Simulation summary

Task: estimate the GGA-PBEsol result for LaNi₂In (space group Amm2, #38).
Answer: atomic volume 18.5 Å^3/atom